| compound | symmetry | functional | remark | magnetic moment per formula unit [μB] |
|---|---|---|---|---|
| hexagonal V5CoB12 | P6/mmm | DFT (r2SCAN) | - | 0.00 |
| trigonal LaErAg2Si2 | P-3m1 | DFT (r2SCAN) | another spin order may be lower | 2.82 |
| orthorhombic V3Sn | Cmcm | DFT (r2SCAN) | - | 0.54 |
| SrCa3Pt | Cmmm | DFT (r2SCAN) | - | 0.00 |